Sr₂Ta₂O₇ (strontium pyrotantalate) [No. 63]
functional: r2SCAN meta-GGA
depth of the electron polaron state below the conduction band minimum: 0.94 eV
electron self-trapping energy: 0.13 eV
E_CBM − E_level for an electron self-trapped on tantalum: 0.94 eV

TaBO₄ (tantalum borate) [No. 141]
functional: r2SCAN meta-GGA
depth of the electron polaron state below the conduction band minimum: 0.87 eV
electron self-trapping energy: 0.31 eV